First-principles data

| Compound | Symmetry | Method | Remark | Result |
|---|---|---|---|---|
| monoclinic C20H17O2P | No. 9 | r2SCAN+rVV10 | - | EFG tensor eigenvalue V_zz for P -0.68 ×10²¹ V/m²; η_Q(P) 0.66 |
| triclinic Ba5CAs2 | No. 1 | r²SCAN | - | mass density 4.43 g/cm³; energy above the convex hull of competing phases 26 meV per atom |
| rhombohedral MgZn3S2Te2 | No. 160 | PBEsol | - | Debye characteristic temperature from elastic data 242.2 K |
| amorphous Si58Al42 oxide | - | r2SCAN+rVV10 | a learned potential made the glass | ρ 2.414 g/cm³; E-modulus 80.916 GPa; average coordination number of the cations 4.092; bond length (mean) 1.689 Å; formation energy relative to the pure elements -3.017 eV atom⁻¹ |
| cubic Mg3NF3 (100)/tetragonal Ba2SnO4 (001) stack | - | r2SCAN+rVV10 | - | interface separation energy 2.09 J/m2; shortest nearest-neighbor distance across the interface 1.97 Å; interface dipole (ID) 0.88 eV |
| Tl3LaEr2Te6 | C2/m | r2SCAN+rVV10 shifted to the HSE06 gap | - | refractive index along the b axis at 589 nm 3.42; refractive index n at 5° from [100] (λ = 589 nm) 3.42; refractive index at 589 nm nearly normal to the ab plane 3.47 |
| cubic ScAgAuAl | No. 216 | r²SCAN | - | Sc 3d partial density of states at the Fermi level per eV per Sc atom 0.75; Ag 4d partial density of states at the Fermi level per eV per Ag atom 0.063; Au 5d partial density of states at the Fermi level per eV per Au atom 0.086; Al 3p partial density of states at the Fermi level per eV per Al atom 0.35 |
| amorphous 21.2In2O3·42.4SnO2·36.4GeO2 | - | r2SCAN+rVV10 | a learned potential made the glass | electronic dielectric constant ε_el 3.99; static dielectric constant (electronic + ionic) 13.8 |
| hexagonal La3MnIn3Ge2 | No. 189 | r²SCAN | - | per-atom electron population of the occupied La(5d) states 2.2; mean energy of the filled lanthanum 5d states measured from the Fermi level -2.26 eV; per-atom electron population of the occupied La(4f) states 0.2; mean energy of the filled lanthanum 4f states measured from the Fermi level -1.64 eV; per-atom electron population of the occupied Mn(3d) states 5.5; mean energy of the filled manganese 3d states measured from the Fermi level -3.33 eV |
| CaSnI4 | C2/m | r2SCAN+rVV10 | - | single-crystal elastic constant C11 21.6 GPa; single-crystal elastic constant C12 5.9 GPa; single-crystal elastic constant C13 11.6 GPa; single-crystal elastic constant C22 31.9 GPa; single-crystal elastic constant C23 11.5 GPa; single-crystal elastic constant C33 23.8 GPa |
| cubic MnAl10 | No. 227 | r²SCAN | - | single-crystal elastic constant C11 129 GPa; single-crystal elastic constant C12 61.8 GPa; single-crystal elastic constant C44 52.1 GPa |
| trigonal GaAl2BAs4 | No. 156 | GFN1-xTB (tight binding) | - | atomic volume 20 A^3/atom |